Simulation summary

| Crystal | Space group | Functional | Net moment [μB/formula unit] |
|---|---|---|---|
| Cu2MgSiSe4 | Pmn21 | r2SCANh | 0.00 |
| LiCuHgHfO4 | P2/m | hybrid DFT (HSE06) | 0.00 |
| CrSe | P63/mmc | DFT (PBEsol) | 3.35 |
| V4ZnGa9 intermetallic | Cmmm | DFT (r2SCAN) | 0.00 |